{"compound": "HgSe", "space_group": "Cmc21", "method": "DFT (PBEsol)", "volume of the unit cell [Å³]": 230.9, "number of formula units Z": 4}
{"compound": "Ni4NbP16", "space_group": "C2/c", "method": "r2SCAN meta-GGA", "volume of the unit cell [Å³]": 1239, "number of atoms in the cell": 84}
{"compound": "Al6ZnAu2", "space_group": "Immm", "method": "r2SCAN meta-GGA", "volume of the unit cell [Å³]": 319.9, "number of formula units Z": 2}
{"compound": "HfSe2", "space_group": "P6_3/mmc", "method": "r2SCAN+rVV10", "volume of the unit cell (Z = 2) [Å³]": 151.8}
{"compound": "fcc Cu", "method": "DFT (PBEsol)", "volume of the unit cell (4 atoms) [Å³]": 45.39}
{"compound": "Y3NTe3", "space_group": "P2_1/c", "method": "HSE06 hybrid DFT", "volume of the unit cell (28 atoms) [Å³]": 792.4}
{"compound": "RbSO4F", "space_group": "P-1", "method": "DFT (PBEsol)", "volume of the unit cell (Z = 2) [Å³]": 219.2, "volume per atom [Å³]": 15.66}
{"compound": "GaIr2Sr2Si", "space_group": "P4mm", "method": "DFT (PBEsol)", "volume of the unit cell (Z = 1) [Å³]": 135.0}